DFT results

strontium bismuth hydride (Sr5Bi3H) (space group #140) by r2SCAN+rVV10 shifted to the HSE06 gap → calculated energy difference ΔE (absorption onset minus band gap) 0.53 eV, lowest photon energy with direct absorption coefficient α_dir ≥ 10 μm⁻¹ 1.65 eV, optical absorption coefficient for vertical transitions at a wavelength of 589 nm 18 per μm, photovoltaic efficiency limit of a 0.5 μm film from direct optical transitions 17.7 %
Br3 Sb1 Zn3 (space group #6) by r2SCAN+rVV10 shifted to the HSE06 gap → calculated energy difference ΔE (absorption onset minus band gap) 1.13 eV, lowest photon energy with direct absorption coefficient α_dir ≥ 10 μm⁻¹ 3.23 eV, optical absorption coefficient for vertical transitions at a wavelength of 589 nm 0.62 per μm, photovoltaic efficiency limit of a 0.5 μm film from direct optical transitions 14.3 %
C17H16N4 (space group Pc) by r2SCAN+rVV10 shifted to the HSE06 gap → calculated energy difference ΔE (absorption onset minus band gap) 0.07 eV, lowest photon energy with direct absorption coefficient α_dir ≥ 10 μm⁻¹ 1.96 eV
Cs3La2CeTe6 (space group C2/m) by r2SCAN+rVV10 shifted to the HSE06 gap → calculated energy difference ΔE (absorption onset minus band gap) 1.39 eV, lowest photon energy with direct absorption coefficient α_dir ≥ 10 μm⁻¹ 3.90 eV, optical absorption coefficient for vertical transitions at a wavelength of 589 nm 0.00 per μm, photovoltaic efficiency limit of a 0.5 μm film from direct optical transitions 2.1 %
strontium holmium silver telluride (SrHoAgTe3) (space group #11) by r2SCAN+rVV10 shifted to the HSE06 gap (remark: 4f levels left out) → calculated energy difference ΔE (absorption onset minus band gap) 0.56 eV, lowest photon energy with direct absorption coefficient α_dir ≥ 10 μm⁻¹ 2.86 eV, optical absorption coefficient for vertical transitions at a wavelength of 589 nm 1.6 per μm, photovoltaic efficiency limit of a 0.5 μm film from direct optical transitions 17.3 %
Ba2CaPo3 (space group P-3m1) by r2SCAN shifted to the HSE06 gap + SOC → calculated energy difference ΔE (absorption onset minus band gap) 0.59 eV, lowest photon energy with direct absorption coefficient α_dir ≥ 10 μm⁻¹ 2.13 eV, optical absorption coefficient for vertical transitions at a wavelength of 589 nm 9.7 per μm, photovoltaic efficiency limit of a 0.5 μm film from direct optical transitions 15.9 %
At1 Cl3 Tl4 (space group #65) by r2SCAN shifted to the HSE06 gap + SOC → calculated energy difference ΔE (absorption onset minus band gap) 0.24 eV, lowest photon energy with direct absorption coefficient α_dir ≥ 10 μm⁻¹ 2.81 eV, optical absorption coefficient for vertical transitions at a wavelength of 589 nm 0.94 per μm, photovoltaic efficiency limit of a 0.5 μm film from direct optical transitions 18.7 %
calcium silver ruthenium oxide (Ca2AgRuO6) (space group #146) by r2SCAN shifted to the HSE06 gap → calculated energy difference ΔE (absorption onset minus band gap) 0.05 eV, lowest photon energy with direct absorption coefficient α_dir ≥ 10 μm⁻¹ 1.12 eV, optical absorption coefficient for vertical transitions at a wavelength of 589 nm 32 per μm, photovoltaic efficiency limit of a 0.5 μm film from direct optical transitions 31.3 %